{"compound": "C16 NiZr2", "method": "r2SCAN", "unit cell volume (12 atoms) [Å³]": 219.6, "volume per atom [Å³]": 18.30}
{"compound": "CoCu6", "space_group": "R-3", "method": "r2SCAN", "unit cell volume (hexagonal axes) [Å³]": 241.2, "number of atoms in the cell": 21}
{"compound": "As7IrNi7Se8Te", "space_group": "P1", "method": "OFR2", "unit cell volume [Å³]": 404.4, "number of formula units Z": 1}
{"compound": "FeNiY5", "space_group": "Cc", "method": "r2SCAN", "unit cell volume (28 atoms) [Å³]": 727.7}
{"compound": "B4PtV3", "space_group": "Pmmm", "method": "PBEsol", "unit cell volume (8 atoms) [Å³]": 74.13}
{"compound": "La2YAl3O9", "space_group": "P-3m1", "method": "PBE", "unit cell volume [Å³]": 162.0, "number of atoms in the cell": 15}
{"compound": "Co8Pt3", "space_group": "C2/m", "method": "EAM (force field)", "unit cell volume [Å³]": 263.0, "number of formula units Z": 2, "volume per atom [Å³]": 11.95}
{"compound": "Ca2CdI6", "space_group": "P-31m", "method": "HSE06+D3", "unit cell volume [Å³]": 366.0, "number of formula units Z": 1, "volume per atom [Å³]": 40.66}